First-principles data

Crystal & Space group & Method & Cohesive energy correction ΔE_coh from diffusion quantum Monte Carlo [eV per atom] \\
\hline
Ba2SeO5 & #42 & diffusion Monte Carlo on cohesion (with LDA's fixed nodes, against r2SCAN) & -0.11 \\